First-principles data

DFT-r2SCAN run on Al3PtMg3Ge2 in #189 finished: energy above the ground-state hull = 6 meV/atom, cohesive energy E_c = 3.76 eV per atom, DOS at E_F = 0.18 per eV per atom, bare electronic specific heat coefficient γ = 3.87 mJ/(mol K²), ρ_calc = 5.21 g cm⁻³, energy of formation including the spin-orbit interaction = -0.499 eV per atom
DFT-r2SCAN run on Pt2IrRh2 in #71 finished: energy above the ground-state hull = 18 meV/atom, cohesive energy E_c = 5.90 eV per atom, DOS at E_F = 1.31 per eV per atom, bare electronic specific heat coefficient γ = 15.45 mJ/(mol K²), ρ_calc = 18.14 g cm⁻³, energy of formation including the spin-orbit interaction = -0.028 eV per atom
DFT-r2SCAN run on Ba5SrMg6 in Immm finished: energy above the ground-state hull = 31 meV/atom, cohesive energy E_c = 1.90 eV per atom, DOS at E_F = 0.80 per eV per atom, bare electronic specific heat coefficient γ = 22.7 mJ/(mol K²), ρ_calc = 3.10 g cm⁻³
PBEsol+DMFT run on Co2ZnTi3 in #123 finished: γ = 20.166 mJ/(mol K²)
DFT-r2SCAN run on Au2Ba6As in #58 finished: energy above the ground-state hull = 55 meV/atom, cohesive energy E_c = 3.14 eV per atom, DOS at E_F = 0.82 per eV per atom, bare electronic specific heat coefficient γ = 17.37 mJ/(mol K²), ρ_calc = 4.78 g cm⁻³, energy of formation including the spin-orbit interaction = -0.697 eV per atom
DFT-r2SCAN run on AuHo2 in #62 (remark: 4f levels left out) finished: energy above the ground-state hull = 0.0 meV/atom, DOS at E_F = 0.83 per eV per atom, bare electronic specific heat coefficient γ = 5.88 mJ/(mol K²), ρ_calc = 11.46 g cm⁻³, energy of formation including the spin-orbit interaction = -0.756 eV per atom
PBEsol+DMFT at 600 K with a fixed double counting run on Ti3C2N in #71 finished: share of the density of states projected onto magnetic ions at the poorer gap edge in dynamical mean-field theory (0 if there is no gap or a wide band sets it) = 0.00 %, electronic heat capacity coefficient by DMFT = 3.90 mJ/(mol K²)
r²SCAN+rVV10 run on Nb3FeSe10 in #6 finished: energy above the ground-state hull = 17 meV/atom, cohesive energy E_c = 4.46 eV per atom, DOS at E_F = 0.29 per eV per atom, bare electronic specific heat coefficient γ = 9.7 mJ/(mol K²), ρ_calc = 6.04 g cm⁻³; vs experiment: Nb3FeSe10 (P21/m): density 6.15 g/cm³
PBEsol+DMFT run on VTiZrN3 in #156, -3% biaxial strain in the (11-20) plane finished: γ = 16.404 mJ/(mol K²)
PBEsol+DMFT run on NiRh2Ge in #225, (110) slab, 4.2 Å film finished: γ = 36.904 mJ/(mol K²)
DFT-r2SCAN run on SnPd3Sc2 in #164 finished: energy above the ground-state hull = 10 meV/atom, cohesive energy E_c = 4.83 eV per atom, DOS at E_F = 0.48 per eV per atom, bare electronic specific heat coefficient γ = 6.78 mJ/(mol K²), ρ_calc = 8.29 g cm⁻³, energy of formation including the spin-orbit interaction = -0.886 eV per atom
DFT-r2SCAN run on Cd2MgS3 in #36 finished: vibrational contribution to the entropy at 50 K = 28.8 J/(mol K), vibrational contribution to the entropy at 100 K = 71.4 J/(mol K), vibrational contribution to the entropy at 200 K = 143.4 J/(mol K), vibrational contribution to the entropy at 298 K = 195.6 J/(mol K), vibrational contribution to the entropy at 600 K = 295.2 J/(mol K), vibrational contribution to the entropy at 1000 K = 370.2 J/(mol K)
DFT-r2SCAN run on Al3IrY3Si2 in #189 finished: energy above the ground-state hull = 0.0 meV/atom, cohesive energy E_c = 5.33 eV per atom, DOS at E_F = 0.24 per eV per atom, bare electronic specific heat coefficient γ = 5.13 mJ/(mol K²), ρ_calc = 5.69 g cm⁻³, energy of formation including the spin-orbit interaction = -0.930 eV per atom
DFT-r2SCAN run on Ga4Cu3PtCa2 in #115 finished: energy above the ground-state hull = 37 meV/atom, cohesive energy E_c = 3.78 eV per atom, DOS at E_F = 0.42 per eV per atom, bare electronic specific heat coefficient γ = 9.8 mJ/(mol K²), ρ_calc = 7.01 g cm⁻³, energy of formation including the spin-orbit interaction = -0.484 eV per atom
r²SCAN, quasi-harmonic to first order, at constant pressure, with the electrons' part, if any run on NbHf4N5 in #87 finished: C_p(300 K) from r2SCAN = 203 J/(mol K)
r²SCAN+rVV10 run on HgCdSe2 in R3m finished: isochoric heat capacity C_V at T = 50 K = 49.2 J/(mol K), isochoric heat capacity C_V at T = 100 K = 77.6 J/(mol K), isochoric heat capacity C_V at T = 200 K = 93.2 J/(mol K), isochoric heat capacity C_V at T = 298 K = 96.8 J/(mol K), isochoric heat capacity C_V at T = 600 K = 98.8 J/(mol K), isochoric heat capacity C_V at T = 1000 K = 99.6 J/(mol K)
r²SCAN+rVV10 run on SnInAg2Se4 in #31 finished: energy above the ground-state hull = 89 meV/atom, cohesive energy E_c = 3.25 eV per atom, DOS at E_F = 0.20 per eV per atom, bare electronic specific heat coefficient γ = 3.76 mJ/(mol K²), ρ_calc = 5.65 g cm⁻³, energy of formation including the spin-orbit interaction = -0.335 eV per atom
DFT-r2SCAN run on Ti8PdSi2Bi4 in #121 finished: energy above the ground-state hull = 38 meV/atom, cohesive energy E_c = 4.49 eV per atom, DOS at E_F = 0.74 per eV per atom, bare electronic specific heat coefficient γ = 26.2 mJ/(mol K²), ρ_calc = 8.16 g cm⁻³, energy of formation including the spin-orbit interaction = -0.456 eV per atom
r²SCAN+rVV10 run on Ba3Sb2P in #189 finished: vibrational contribution to the entropy at 50 K = 51.6 J/(mol K), vibrational contribution to the entropy at 100 K = 123.0 J/(mol K), vibrational contribution to the entropy at 200 K = 215.4 J/(mol K), vibrational contribution to the entropy at 298 K = 273.0 J/(mol K), vibrational contribution to the entropy at 600 K = 375.6 J/(mol K), vibrational contribution to the entropy at 1000 K = 451.8 J/(mol K)
DFT-r2SCAN run on ZrPdIn5 in P4/mmm finished: energy above the ground-state hull = 57 meV/atom, cohesive energy E_c = 3.46 eV per atom, DOS at E_F = 0.37 per eV per atom, bare electronic specific heat coefficient γ = 6.16 mJ/(mol K²), ρ_calc = 8.25 g cm⁻³
r²SCAN+rVV10, harmonic, at constant volume run on Tm2Te3 in Fddd finished: C_v (r2SCAN, harmonic, T = 298 K) = 122.0 J/(mol K)
DFT-r2SCAN run on Ba2Pt2GaSn3 in Cm finished: energy above the ground-state hull = 17 meV/atom, cohesive energy E_c = 4.32 eV per atom, DOS at E_F = 0.38 per eV per atom, bare electronic specific heat coefficient γ = 7.20 mJ/(mol K²), ρ_calc = 8.51 g cm⁻³, energy of formation including the spin-orbit interaction = -0.796 eV per atom
DFT-r2SCAN run on Ni3AgSi6 in R-3m finished: energy above the ground-state hull = 29 meV/atom, cohesive energy E_c = 4.77 eV per atom, DOS at E_F = 0.16 per eV per atom, bare electronic specific heat coefficient γ = 3.8 mJ/(mol K²), ρ_calc = 5.44 g cm⁻³
PBEsol+DMFT run on Al2NiCo2 in #160 finished: γ = 45.865 mJ/(mol K²)